Computed values

PBEsol gives scandium nickel oxide (ScNiO3) (space group No. 167) (remark: another spin order may be lower) a net moment per formula unit of 0.64 μB.

r2SCAN predicts that Y2NiMnO6 (space group P-6m2) (remark: another spin order may be lower) has a net magnetic moment of 4.22 μB/formula unit.

r2SCAN gives Fe2Co3 intermetallic (space group No. 166) a total magnetic moment per formula unit of 11.36 μB.

r²SCAN+D4 predicts that TiTeSe (space group No. 12) has a magnetic moment of 0.00 μB/formula unit.

r2SCAN predicts that Ba5(BO3)3(CN) (space group C2221) has a total spin moment of 0.00 μB/formula unit.

r²SCAN+rVV10 gives BaPb2Cl6 (space group P-6) a total spin moment per formula unit of 0.00 μB.

r2SCAN predicts that gadolinium rhodium carbide (GdRh3C) (space group No. 221) has a total spin moment of 0.00 μB/formula unit.

PBEsol gives iron nickel platinum boride (Fe6NiPtB8) (space group No. 5) (remark: another spin order may be lower) a total spin moment of 6.76 μB per formula unit.

r2SCAN predicts that Co3NiAl2 intermetallic (space group No. 8) (remark: another spin order may be lower) has a magnetic moment of 4.91 μB/formula unit.

r2SCAN gives cesium iron nickel fluoride (Cs2FeNiF6) (space group No. 160) (remark: another spin order may be lower) a magnetic moment per formula unit of 2.0 μB.

r2SCAN gives calcium mercury hafnium oxide (Ca7HgHf12O32) (space group No. 8) a total magnetic moment per formula unit of 0.00 μ_B.

HSEsol gives silver bismuth rhodium sulfide (Ag8BiRh7S16) (space group No. 8) a total magnetic moment per formula unit of 0.00 μB.

r2SCAN predicts that ErTeF (space group P4/nmm) (remark: another spin order may be lower) has a magnetic moment of 2.75 μB per formula unit.

r²SCAN+rVV10 predicts that rubidium tin fluoride (RbSnF3) (space group No. 59) has a total magnetic moment of 0.00 μB per formula unit.

r2SCAN gives PrNiZn4 intermetallic (space group No. 187) (remark: 4f moments left out) a total spin moment per formula unit of 0.00 μB.

PBE gives Ir2LaB2C (space group No. 139) a total spin moment per formula unit of 0.00 μB.

LDA predicts that Ir3Ga (space group Fm-3m) has a total magnetic moment per formula unit of 0.00 μB.

r2SCAN predicts that magnesium zinc antimonide (Mg3Zn3Sb4) (space group No. 156) has a total magnetic moment of 0.00 μB per formula unit.

PBE gives magnesium cobalt oxide (MgCo7O8) (space group No. 156) (remark: not the ground state) a magnetic moment per formula unit of 20.80 μB.

PBE predicts that beryllium vanadium nitride (Be3VN3) (space group No. 187) has a total magnetic moment per formula unit of 0.00 μB.

vdW-DF-cx predicts that MnPt4Ni5 intermetallic (space group No. 83) (remark: another spin order may be lower) has a magnetic moment per formula unit of 6.98 μB.

r²SCAN+rVV10 gives actinium arsenide (AcAs) (space group No. 225) a net magnetic moment of 0.00 μB per formula unit.

r²SCAN+rVV10 predicts that AuCa35N12Te18 (space group No. 1) (remark: the magnetic order is undecided) has a net moment of 1.00 μB/formula unit.

r²SCAN+U+rVV10 gives Na3Fe2Br8 (space group C2/m) a net moment per formula unit of 9.00 μB.

r²SCAN+U+rVV10 predicts that Co2FeCl6 (space group Pnnm) has a net magnetic moment of 0.00 μB per formula unit.

r2SCAN gives NaMoSi2O6 (space group I4/m) a magnetic moment of 0.00 μB/formula unit.

r²SCAN+rVV10 gives thallium manganese hafnium selenide (Tl2MnHf2Se6) (space group No. 12) a net moment per formula unit of 0.00 μB.

PBEsol predicts that barium copper tungsten oxide (Ba2CuWO6) (space group No. 87) has a net moment of 0.86 μB/formula unit.

optPBE-vdW predicts that Co2Ag2CuIr (space group C2/m) (remark: another spin order may be lower) has a magnetic moment per formula unit of 4.07 μB.

r2SCAN predicts that Pd12Au3Bi (space group P4/mmm) has a magnetic moment of 1.10 μB per formula unit.

r2SCAN gives Hf4NiCu intermetallic (space group No. 97) a total spin moment of 0.00 μB per formula unit.

r²SCAN+U predicts that K2Fe2O3 (space group P21/c) has a net moment per formula unit of 0.00 μB.